Calculated properties

Pt5AlSn (P4/mmm) by r2SCAN → mean atomic volume 16.7 A^3/atom
rutile SnO2 (P42/mnm), Br on O's site by HSE06 (remark: further charges may be stable) → (+1/0) donor level below the conduction band 0.03 eV
Ba4IrO6 (R-3c) by r2SCAN → average linear thermal expansion coefficient at room temperature 11.9 10⁻⁶/K, mean coefficient of linear thermal expansion from 300 to 1000 K 12.7 10⁻⁶/K, αL (full QHA, 300 K) 12.7 10⁻⁶/K, average Gruneisen parameter at room temperature 1.46, isochoric temperature derivative of pressure at room temperature 3.0 MPa/K, ZPE-induced relative change in equilibrium volume 0.57 % of volume
PtS4F (No. 2), n-type conduction by HSE06 + spin-orbit coupling → Seebeck coefficient S at T = 900 K and doping concentration 1e+18 cm⁻³ -768 uV/K, Seebeck coefficient S at T = 900 K and doping concentration 1e+19 cm⁻³ -570 uV/K, Seebeck coefficient S at T = 900 K and doping concentration 1e+20 cm⁻³ -373 uV/K, Seebeck coefficient S at T = 900 K and doping concentration 1e+21 cm⁻³ -184 uV/K
Sr3CoNbO7 (No. 41) by r2SCAN+U shifted to the HSE06 gap → refractive index along the a axis at 589 nm 2.27, refractive index for 589 nm light polarised parallel to the b-axis 2.27, index of refraction along c at a wavelength of 589 nm 2.17
Li2TlPuO6 (R3) by r2SCAN → magnetic moment 0.00 Bohr magnetons per atom
Cu4TiTe4 (No. 215), (110) face by r2SCAN → surface formation energy 0.47 J/m^2
hcp Al (P63/mmc), -0.8% uniaxial strain along [0001] by HSE12s → calculated Eg 0.00 eV [observed: unstrained Al (phase not stated): band gap 0 eV (a metal, no gap)]
C26H20N2O4S4 (No. 2) by r2SCAN+rVV10 → number of 2p electrons per nitrogen atom in filled states 3.0, nitrogen 2p band centre (filled states only, valence band top at zero) -5.32 eV, number of 3p electrons per sulfur atom in filled states 3.7, sulfur 3p band centre (filled states only, valence band top at zero) -4.39 eV
BaCu (No. 166) by r2SCAN+rVV10 → 400–700 nm absorption cross section per volume of a sphere in water in the small-particle limit 36 μm²/μm³, 700–1350 nm absorption cross section per volume of a sphere in water in the small-particle limit 7.2 μm²/μm³
Al32AsP31 (Pm) by r2SCAN → mean atomic volume 20.7 A^3/atom
TiMo5 (No. 12) by r2SCAN → NN Mo–Mo separation 2.69 Å, closest Ti–Mo contact distance 2.72 Å